First-principles data

| Formula | Symmetry | Theory | Result |
|---|---|---|---|
| SrBiO2Cl | P4/mmm | r2SCAN+rVV10 | volume of the unit cell (10 atoms) 195.5 Å³ |
| Y6C3SeS2 | C2/m | HISS | volume of the unit cell 462.2 Å³; number of formula units Z 2; volume per atom 19.26 Å³ |
| MnFe2 | P-3m1 | MEAM (force field) | unit cell volume (3 atoms) 35.74 Å³ |
| Rb2Pt | Fm-3m | DFT (LDA) | unit-cell volume 432.2 Å³; number of atoms in the cell 12; volume per atom 36.02 Å³ |
| AgAl | Cmmm | SCAN | unit cell volume (Z = 6) 224.6 Å³ |
| KCNS | Pbcm | vdW-DF | unit-cell volume 358.8 Å³; number of formula units Z 4 |
| AgCuCl2 | P-4m2 | PET-MAD-S 1.6+D3(BJ) (machine-learned potential) | conventional cell volume 76.76 Å³; number of formula units Z 1 |
| LaPd2H7 | P4/mmm | DFT-PBE | unit cell volume (Z = 1) 100.3 Å³ |
| LuGaF6 | P4_2/mcm | DFT (r2SCAN) | conventional cell volume (16 atoms) 183.0 Å³; volume per atom 11.44 Å³ |
| CsCuSe | Cmcm | PET-MAD-S 1.6 (machine-learned potential) | unit-cell volume 441.8 Å³; number of formula units Z 4 |
| ScTi2N2 | Immm | DFT (r2SCAN) | unit-cell volume 124.0 Å³; number of formula units Z 2 |
| Ag | Fm-3m | rev-vdW-DF2 | cell volume (4 atoms) 69.98 Å³ |